DFT results

According to r²SCAN+rVV10 with HSE06 band edges, Xe (100) (Fm-3m) deposited on CaIr2P2 (10-10) (P3_221) has a valence band offset ΔEv (positive if lower in CaIr2P2) of -4.98 eV and a conduction band offset ΔEc (positive if lower in CaIr2P2) of 1.32 eV.
At the r2SCAN level, Pd3Te2 in R32, no. 155 shows an occupation n_4d per Pd atom of 9.2, a mean energy of the filled palladium 4d states measured from the Fermi level of -3.08 eV, an occupation n_5s per Te atom of 1.8, a mean energy of the filled tellurium 5s states measured from the Fermi level of -12.12 eV, an occupation n_5p per Te atom of 4.1 and a mean energy of the filled tellurium 5p states measured from the Fermi level of -4.04 eV.
According to r²SCAN+U+rVV10, MnFeBr4 in C2/m, no. 12 has a mean atoms-in-molecules (AIM) basin volume for Mn of 12.0 Å3, a mean atoms-in-molecules (AIM) basin volume for Fe of 11.9 Å3 and a mean atoms-in-molecules (AIM) basin volume for Br of 33.3 Å3.
At the r2SCAN level, SrMg11Au in C2/m, no. 12 shows an incompressibility of 41 GPa.
At the r²SCAN+rVV10 level, Cs3TlTh2Te6 in C2/m shows an occupation n_5f per Th atom of 0.6, an occupied Th 5f band center relative to the valence band maximum of -1.32 eV, an occupation n_5s per Te atom of 1.7, an occupied Te 5s band center relative to the valence band maximum of -10.33 eV, an occupation n_5p per Te atom of 4.7 and an occupied Te 5p band center relative to the valence band maximum of -1.79 eV.
According to r2SCAN, Ca2AuZnSn2 in P-6m2 has an imaginary dielectric function ε2 (interband only) at 0.5 eV of 5.0, an imaginary dielectric function ε2 (interband only) at 0.75 eV of 8.0, an imaginary dielectric function ε2 (interband only) at 1 eV of 38, an imaginary dielectric function ε2 (interband only) at 1.25 eV of 29, an imaginary dielectric function ε2 (interband only) at 1.5 eV of 19 and an imaginary dielectric function ε2 (interband only) at 2 eV of 17.
According to r2SCAN, La2MgIr3P4 in P-4m2, no. 115 has a ρλ product along the least favorable axis of 37.2 ×10⁻¹⁶ Ω m².
According to PBEsol, SrCaNCl in P63mc has a frequency of the lowest Γ-point optical mode (negative values denote imaginary frequencies) of 49.60 cm⁻¹, a mean clamped-ion dielectric constant of 4.780, a mean long-wavelength refractive index of 2.186 and a birefringence (ne − no) of -0.102.